DFT results

| compound | space group | system | method | energy of cleavage [J/m2] |
|---|---|---|---|---|
| 1T-TiSe₂ | - | sheet, 3 monolayers | PBE+D3(BJ) | 0.61 |
| WSTe | No. 186 | sheet, 2 monolayers | PBE+D3(BJ) | 0.82 |
| WSSe | No. 164 | sheet, 4 monolayers | DFT (LDA) | 0.21 |
| ordered Cd₀.₅Zn₀.₅Cl₂ | No. 12 | sheet, 3 monolayers | PET-OMAD-S+D3(BJ) (machine-learned potential) | 0.30 |